Computed values

We ran r2SCAN+rVV10 on SrGa2Se4 (I422) and found that its C11 is 54.3 GPa, its C12 is 24.0 GPa, its C13 is 19.4 GPa, its C33 is 102 GPa, its C44 is 24.3 GPa and its C66 is 21.3 GPa. When KAgMoCl6 (P-31c) is calculated with r2SCAN+U+rVV10, the principal EFG component V_zz at the K site is -0.40 ×10²¹ V/m², the K quadrupolar asymmetry parameter η_Q is 0.00, the modulus of the potassium nuclear quadrupole coupling e²Qq/h is 0.585 MHz, the highest nuclear quadrupole resonance frequency of potassium is 0.292 MHz, the principal EFG component V_zz at the Ag site is 2.47 ×10²¹ V/m² and the Ag quadrupolar asymmetry parameter η_Q is 0.00. We ran r²SCAN on K3CoO2 (Pnma) and found that its mean atomic volume is 21.4 Å³ per atom. When gammas-Li2FeSiO4 is calculated with HSE06, the calculated smallest direct gap is 3.65 eV. We ran r²SCAN on amorphous Mo38Si31W18Ni13 (remark: a learned potential made the glass) and found that its Kubo–Greenwood electrical resistivity at 300 K is 184 μΩ-cm. We ran r²SCAN on a (0 0 1) slab of CrAl12 (Im-3) (d_slab = 7.5 Å) (remark: doubtful) and found that its near-E_F spin polarization is 15.56 %. We ran r2SCAN+U shifted to the HSE06 gap on BaCrSbO6 (P312) and found that its calculated absorption onset energy minus bandgap is 0.08 eV, its threshold energy for direct absorption of 10 per micrometer is 3.27 eV, its α at 589 nm (direct transitions only) is 0.00 per μm and its maximum theoretical PV efficiency for a 0.5-micrometer-thick absorber (direct absorption only) is 8.8 %. When KNaBa2S3 (R3m) is calculated with r2SCAN+rVV10, the shear modulus G is 17 GPa and the Young's modulus E is 42 GPa. We ran r2SCAN+rVV10 on P63/mmc Ho(0001) on P63/mmc Ti(0001) and found that its ideal work of separation is 3.26 J/m^2, its shortest interatomic distance across the interface is 2.90 Å and its contact potential across the interface is -1.26 eV. We ran r²SCAN on Li4TlF7 (F-43m) (T = 300 K) and found that its third-order force as a percentage of the second-order force for classical thermal displacements is 29, its percentage share of four-phonon interactions in the scattering of heat-conducting phonons is 15 and its percentage of κ_lat carried by phonon coherences is 9. When GdCu4In (F-43m) is calculated with r²SCAN, the closest Cu–Cu contact distance is 2.54 Å, the first-neighbor distance r(Cu–In) is 2.99 Å and the first-neighbor distance r(Gd–Cu) is 2.99 Å. We ran PET-MAD-S 1.6 (machine-learned potential) on TaNb5C6 (R32) (under biaxial strain of -1.5% in the (0001) plane) and found that its mean atomic volume is 12.7 Å³ per atom.